Calculated properties

compound; space group; functional; remark; result
hexagonal SnGe; No. 186; PET-MAD-S 1.6 (machine-learned potential); -; unit cell volume (4 atoms) 116.2 Å³
tetragonal CuBiOTe; No. 129; r2SCAN+rVV10; -; "cell volume V 153.7 Å³; number of atoms in the cell 8"
LaY2N3; P61; r2SCAN meta-GGA; -; "volume of the conventional unit cell (Z = 6) 667.8 Å³; volume per atom 18.55 Å³"
tetragonal Sc₄La; No. 87; r2SCAN meta-GGA; -; volume of the unit cell (Z = 2) 270.7 Å³
ZnMn; Pm-3m; DFT (PBEsol); -; "volume of the unit cell (2 atoms) 25.43 Å³; volume per atom 12.71 Å³"
rhombohedral Zr₃NaO₂N₂; No. 166; DFT (PBEsol); -; volume of the conventional unit cell (hexagonal axes, Z = 3) 287.8 Å³
rhombohedral Zn₄Si₃GeO₁₂; No. 146; MACE-MPA-0 (machine-learned potential); -; "unit cell volume (hexagonal axes) 542.3 Å³; number of formula units Z 3"
hexagonal SnCuZr; No. 186; HISS; -; "unit cell volume 111.6 Å³; number of formula units Z 2"
tetragonal Be₂BaSb₂; No. 139; mBEEF; -; cell volume (10 atoms) 244.0 Å³
MgGd3O; Pm-3m; DFT (PBEsol); not the ground state; volume of the conventional unit cell (Z = 1) 112.1 Å³
monoclinic Sn₃Zn₂CdN₆; No. 7; r2SCAN+rVV10; -; unit cell volume (48 atoms) 673.4 Å³
tetragonal Zn₂Pt₃Mo; No. 123; DFT (PBEsol); -; "unit cell volume 85.85 Å³; number of atoms in the cell 6"
rhombohedral AgSr; No. 166; HSE06 hybrid DFT; -; "unit cell volume (hexagonal axes, 12 atoms) 451.5 Å³; volume per atom 37.62 Å³"
InGaP2; P3m1; vdW-DF; -; volume of the unit cell (8 atoms) 200.7 Å³
triclinic NbRuGaO₆; No. 2; r2SCAN meta-GGA; -; unit cell volume (18 atoms) 193.9 Å³
monoclinic Pd₃Ni₁₈Ta₇; No. 11; r2SCAN meta-GGA; -; unit-cell volume (Z = 2) 701.1 Å³
orthorhombic Sn₄Pt; No. 68; PET-OMat-S (machine-learned potential); -; "cell volume V (20 atoms) 496.8 Å³; volume per atom 24.84 Å³"
orthorhombic CaB₂Te₄; No. 66; r2SCAN meta-GGA; -; "conventional cell volume 755.7 Å³; number of atoms in the cell 28"
orthorhombic Sn₂SSe; No. 31; rev-vdW-DF2; -; "unit cell volume 208.4 Å³; number of formula units Z 2"
monoclinic Ga₂Fe₂Lu₂C; No. 12; r2SCAN meta-GGA; -; "cell volume (14 atoms) 222.7 Å³; volume per atom 15.91 Å³"
hexagonal GaInLu₄N₂; No. 187; r2SCAN+SOC; -; cell volume V (8 atoms) 148.3 Å³
monoclinic TiNi; No. 11; PET-OMat-S (machine-learned potential); -; "volume of the conventional unit cell 54.92 Å³; number of atoms in the cell 4; volume per atom 13.73 Å³"
rutile-type ZrO2; P42/mnm; DFT (PBEsol); -; volume of the conventional unit cell (Z = 2) 77.22 Å³
orthorhombic VNa₃S₂Se₂; No. 42; PET-OMAD-S (machine-learned potential); -; "unit cell volume 725.0 Å³; number of formula units Z 4"
monoclinic PdTlKClBr₃; No. 6; r2SCAN meta-GGA; -; "volume of the conventional unit cell 233.2 Å³; number of formula units Z 1"
trigonal Al₂InNAs₂; No. 156; PET-OMat-S (machine-learned potential); -; "conventional cell volume 246.1 Å³; number of atoms in the cell 12; volume per atom 20.51 Å³"
tetragonal AlScN₂; No. 123; r2SCAN meta-GGA; -; "unit cell volume 40.21 Å³; number of formula units Z 1"
monoclinic HgFr₄As₂; No. 12; PET-MAD-S 1.6 (machine-learned potential); -; "cell volume (Z = 2) 672.2 Å³; volume per atom 48.02 Å³"
Y2Al3N5; Immm; PET-MAD-S 1.6 (machine-learned potential); -; "cell volume V 222.6 Å³; number of atoms in the cell 20; volume per atom 11.13 Å³"
Ba2LaO3F; P4/nmm; r2SCAN meta-GGA; -; "unit-cell volume (Z = 2) 290.0 Å³; volume per atom 20.71 Å³"
rhombohedral CdSiCl₆; No. 148; HSE06 hybrid DFT; -; "conventional cell volume (hexagonal axes) 543.9 Å³; number of atoms in the cell 24"
TlPbBi2NiNb3O13; P1; r2SCAN meta-GGA; -; unit cell volume (21 atoms) 299.2 Å³